Computed values

Task: estimate the r2SCAN+rVV10 result for Ag4GaTe5 in I4/m.
Answer: electric field gradient Vzz at Ag 1.99 ×10²¹ V/m², Ag quadrupolar asymmetry parameter ηQ 0.10, electric field gradient Vzz at Ga 3.73 ×10²¹ V/m², Ga quadrupolar asymmetry parameter ηQ 0.00, absolute value of the nuclear quadrupole coupling constant of gallium 15.4 MHz and highest ν_NQR(Ga) 7.72 MHz

Task: estimate the r2SCAN+U result for double perovskite Sr2MnTeO6 in P2_1/c.
Answer: electric field gradient Vzz at Sr -4.07 ×10²¹ V/m², Sr quadrupolar asymmetry parameter ηQ 0.66, absolute value of the nuclear quadrupole coupling constant of strontium 30.0 MHz, highest ν_NQR(Sr) 4.82 MHz, electric field gradient Vzz at Mn 0.31 ×10²¹ V/m² and Mn quadrupolar asymmetry parameter ηQ 0.21

Task: estimate the r2SCAN+rVV10 result for YScBrCl2 in C2/m.
Answer: electric field gradient Vzz at Y -2.62 ×10²¹ V/m², Y quadrupolar asymmetry parameter ηQ 0.27, electric field gradient Vzz at Sc -0.62 ×10²¹ V/m², Sc quadrupolar asymmetry parameter ηQ 0.57, absolute value of the nuclear quadrupole coupling constant of scandium 3.29 MHz and highest ν_NQR(Sc) 0.680 MHz

Q: What does r2SCAN give for CaLa2Pt4Ge3 in P-4m2?
A: The electric field gradient Vzz at Ca is 3.34 ×10²¹ V/m², the Ca quadrupolar asymmetry parameter ηQ is 0.00, the absolute value of the nuclear quadrupole coupling constant of calcium is 3.29 MHz, the highest ν_NQR(Ca) is 0.706 MHz, the electric field gradient Vzz at La is 6.96 ×10²¹ V/m² and the La quadrupolar asymmetry parameter ηQ is 0.62.